Calculated properties

Task: estimate the r²SCAN+rVV10 result for LiZn (111) grown on cubic ZnS (110).
Answer: shortest distance across 2.20 Å and interface dipole -1.68 eV